Holes in alpha-SrCN2 was studied in r2SCAN + spin-orbit coupling, where its Seebeck coefficient at 600 K and a carrier concentration of 1e+18 cm⁻³ equals 740 μV/K, its Seebeck coefficient at 600 K and a carrier concentration of 1e+19 cm⁻³ equals 542 μV/K, its Seebeck coefficient at 600 K and a carrier concentration of 1e+20 cm⁻³ equals 348 μV/K and its Seebeck coefficient at 600 K and a carrier concentration of 1e+21 cm⁻³ equals 183 μV/K.

Within HSE06 + spin-orbit coupling, holes in KLiSi2O5 in P2_1, no. 4 (remark: The holes are so heavy that they may hop rather than move in bands, which the calculation assumes) is found to have a Seebeck coefficient at 600 K and a carrier concentration of 1e+18 cm⁻³ of 843 μV/K, a Seebeck coefficient at 600 K and a carrier concentration of 1e+19 cm⁻³ of 644 μV/K, a Seebeck coefficient at 600 K and a carrier concentration of 1e+20 cm⁻³ of 446 μV/K and a Seebeck coefficient at 600 K and a carrier concentration of 1e+21 cm⁻³ of 245 μV/K.

Holes in ZnHfN2 in I-42d, no. 122 was studied in r2SCAN + spin-orbit coupling, where its Seebeck coefficient at 600 K and a carrier concentration of 1e+18 cm⁻³ equals 803 μV/K, its Seebeck coefficient at 600 K and a carrier concentration of 1e+19 cm⁻³ equals 605 μV/K, its Seebeck coefficient at 600 K and a carrier concentration of 1e+20 cm⁻³ equals 407 μV/K and its Seebeck coefficient at 600 K and a carrier concentration of 1e+21 cm⁻³ equals 213 μV/K.

Within r2SCAN + spin-orbit coupling, electrons in K2PdF4 in C2/m, no. 12 (remark: The electrons are so heavy that they may hop rather than move in bands, which the calculation assumes) is found to have a Seebeck coefficient at 600 K and a carrier concentration of 1e+18 cm⁻³ of -822 μV/K, a Seebeck coefficient at 600 K and a carrier concentration of 1e+19 cm⁻³ of -623 μV/K, a Seebeck coefficient at 600 K and a carrier concentration of 1e+20 cm⁻³ of -424 μV/K and a Seebeck coefficient at 600 K and a carrier concentration of 1e+21 cm⁻³ of -223 μV/K.

Within HSE06 + spin-orbit coupling, electrons in BiB2O4F in P32 is found to have a Seebeck coefficient at 600 K and a carrier concentration of 1e+18 cm⁻³ of -744 μV/K, a Seebeck coefficient at 600 K and a carrier concentration of 1e+19 cm⁻³ of -545 μV/K, a Seebeck coefficient at 600 K and a carrier concentration of 1e+20 cm⁻³ of -347 μV/K and a Seebeck coefficient at 600 K and a carrier concentration of 1e+21 cm⁻³ of -150 μV/K.

Within r2SCAN + spin-orbit coupling, holes in ZnTa2N4 in Fd-3m, no. 227 (remark: The undoped crystal's own electrons and holes change the coefficient by 10 μV/K or more up to 10¹⁸ per cm³ at 600 K and up to 10¹⁹ at 900 K, and the second set's often at heavier doping and lower temperature too. Those values, of which some even have their sign reversed, hang on the gap, and on giving electrons and holes the same relaxation time. r2SCAN usually makes a gap too narrow. HSE06 gives these bands a gap of 1.10 eV) is found to have a Seebeck coefficient at 600 K and a carrier concentration of 1e+18 cm⁻³ of 514 μV/K, a Seebeck coefficient at 600 K and a carrier concentration of 1e+19 cm⁻³ of 427 μV/K, a Seebeck coefficient at 600 K and a carrier concentration of 1e+20 cm⁻³ of 252 μV/K and a Seebeck coefficient at 600 K and a carrier concentration of 1e+21 cm⁻³ of 134 μV/K.

Electrons in AgC6F5 in Cmcm, no. 63 was studied in HSE06 + spin-orbit coupling, where its Seebeck coefficient at 600 K and a carrier concentration of 1e+18 cm⁻³ equals -757 μV/K, its Seebeck coefficient at 600 K and a carrier concentration of 1e+19 cm⁻³ equals -558 μV/K, its Seebeck coefficient at 600 K and a carrier concentration of 1e+20 cm⁻³ equals -360 μV/K and its Seebeck coefficient at 600 K and a carrier concentration of 1e+21 cm⁻³ equals -160 μV/K.

Electrons in NaBa4Bi3O12 in Im-3m, no. 229 was studied in r2SCAN + spin-orbit coupling, where its Seebeck coefficient at 600 K and a carrier concentration of 1e+18 cm⁻³ equals -443 μV/K, its Seebeck coefficient at 600 K and a carrier concentration of 1e+19 cm⁻³ equals -250 μV/K and its Seebeck coefficient at 600 K and a carrier concentration of 1e+20 cm⁻³ equals -93 μV/K.

Holes in Ag2Ga2TeS3 in C2 was studied in r2SCAN + spin-orbit coupling, where its Seebeck coefficient at 600 K and a carrier concentration of 1e+18 cm⁻³ equals 703 μV/K, its Seebeck coefficient at 600 K and a carrier concentration of 1e+19 cm⁻³ equals 506 μV/K, its Seebeck coefficient at 600 K and a carrier concentration of 1e+20 cm⁻³ equals 317 μV/K and its Seebeck coefficient at 600 K and a carrier concentration of 1e+21 cm⁻³ equals 156 μV/K.

Within HSE06 + spin-orbit coupling, electrons in RbClO4 in Pnma is found to have a Seebeck coefficient at 600 K and a carrier concentration of 1e+18 cm⁻³ of -504 μV/K, a Seebeck coefficient at 600 K and a carrier concentration of 1e+19 cm⁻³ of -308 μV/K and a Seebeck coefficient at 600 K and a carrier concentration of 1e+20 cm⁻³ of -130 μV/K.

Electrons in K2C2O4·H2O in C2/c, no. 15 was studied in HSE06 + spin-orbit coupling (remark: The electrons are so heavy that they may hop rather than move in bands, which the calculation assumes), where its Seebeck coefficient at 600 K and a carrier concentration of 1e+18 cm⁻³ equals -774 μV/K, its Seebeck coefficient at 600 K and a carrier concentration of 1e+19 cm⁻³ equals -576 μV/K, its Seebeck coefficient at 600 K and a carrier concentration of 1e+20 cm⁻³ equals -377 μV/K and its Seebeck coefficient at 600 K and a carrier concentration of 1e+21 cm⁻³ equals -173 μV/K.

Holes in Ag3GeF7 in Cm, no. 8 was studied in HSE06 + spin-orbit coupling (remark: The holes are so heavy that they may hop rather than move in bands, which the calculation assumes), where its Seebeck coefficient at 600 K and a carrier concentration of 1e+18 cm⁻³ equals 794 μV/K, its Seebeck coefficient at 600 K and a carrier concentration of 1e+19 cm⁻³ equals 596 μV/K, its Seebeck coefficient at 600 K and a carrier concentration of 1e+20 cm⁻³ equals 397 μV/K and its Seebeck coefficient at 600 K and a carrier concentration of 1e+21 cm⁻³ equals 197 μV/K.